Q: What does r2SCAN+rVV10 give for the Cs-Pb-Sn compound CsPbSn4 [P6/mmm]?
A: The width of the photon-energy interval showing hyperbolic behaviour is 2.06 eV, the chroma C* is 1, the lightness in CIE L*a*b* colour space is 84, the a* is 1, the CIELAB b* is 1 and the smallest principal value of ħω_p is 2.03 eV.